Calculated properties

Within DFT-r2SCAN, Nb₄PdS₈ (P6₃/mmc) is found to have an interband ε2 (0.5 eV) of 36, an interband ε2 (0.75 eV) of 20, an interband ε2 (1 eV) of 16, an interband ε2 (1.25 eV) of 6.7, an interband ε2 (1.5 eV) of 3.5 and an interband ε2 (2 eV) of 4.4.
Within DFT-HSE06, CaCl₂F₈ (P4/mcc) is found to have a computed least direct gap of 5.43 eV.